crystal; space group; functional; remark; result
Lu2Si2S7; C2/m; DFT (PBEsol); -; volume of the conventional unit cell (22 atoms) 506.4 Å³
Ba2LaTaO6; I4/m; r2SCAN meta-GGA; -; volume of the conventional unit cell (20 atoms) 323.6 Å³
PdB2F8; C2/m; rev-vdW-DF2; doubtful; "volume of the conventional unit cell 282.3 Å³; number of formula units Z 2"
Fe7Co3PdNi3; P4mm; DFT (PBEsol); -; volume of the conventional unit cell (14 atoms) 157.2 Å³
Hf2CBrCl; P3m1; r2SCAN+rVV10; -; "volume of the conventional unit cell 92.75 Å³; number of atoms in the cell 5; volume per atom 18.55 Å³"
RbScTe2; P6_3/mmc; HSEsol; -; volume of the conventional unit cell (8 atoms) 263.3 Å³
2H-InCuO2; P63/mmc; DFT (PBEsol); -; volume of the conventional unit cell (8 atoms) 109.5 Å³
Ca2ZrTiO6; Fm-3m; r2SCAN meta-GGA; -; "volume of the conventional unit cell (40 atoms) 506.1 Å³; volume per atom 12.65 Å³"
CsNaI2; P-3m1; DFT (PBE); -; "volume of the conventional unit cell 184.7 Å³; number of formula units Z 1"
Hg2SSe; P3m1; LAK; -; "volume of the conventional unit cell 118.3 Å³; number of atoms in the cell 4"
ZnAl3ZrN5; P3m1; r2SCAN meta-GGA; -; "volume of the conventional unit cell 114.0 Å³; number of formula units Z 1"
Cu2PS4; I-4; r2SCAN meta-GGA; -; volume of the conventional unit cell (Z = 2) 258.7 Å³
GeSi3; R3m; DFT (PBEsol); -; "volume of the conventional unit cell (hexagonal axes) 495.5 Å³; number of formula units Z 6; volume per atom 20.64 Å³"
CuCoSi; P-62m; DFT (PBEsol); -; "volume of the conventional unit cell 101.5 Å³; number of formula units Z 3"
RuMn; R-3m; HSE06 hybrid DFT; "not the ground state; doubtful"; volume of the conventional unit cell (hexagonal axes, 12 atoms) 143.6 Å³
powellite (CaMoO4); -; r2SCAN meta-GGA; -; "volume of the conventional unit cell (Z = 4) 312.4 Å³; volume per atom 13.02 Å³"
CoNi2; C2/m; EAM (force field); -; "volume of the conventional unit cell 131.8 Å³; number of atoms in the cell 12; volume per atom 10.98 Å³"
HfNbMo2C2; P3m1; DFT (PBEsol); -; "volume of the conventional unit cell 80.38 Å³; number of formula units Z 1"
HgTi2O5; P-1; r2SCANh; -; volume of the conventional unit cell (8 atoms) 152.9 Å³
Bi3SbS6; R3m; PBE+D3(BJ); -; volume of the conventional unit cell (hexagonal axes, 30 atoms) 749.6 Å³
MgZn4S5; R3m; PET-OMAD-S+D3(BJ) (machine-learned potential); -; "volume of the conventional unit cell (hexagonal axes) 578.4 Å³; number of atoms in the cell 30"
TaNbAg; P4/nmm; DFT (PBEsol); -; volume of the conventional unit cell (6 atoms) 103.6 Å³
Rb2WO4; Fd-3m; PET-OMat-S (machine-learned potential); -; volume of the conventional unit cell (Z = 8) 1170 Å³
ZrTiPt; P4/nmm; BLYP; -; volume of the conventional unit cell (6 atoms) 113.8 Å³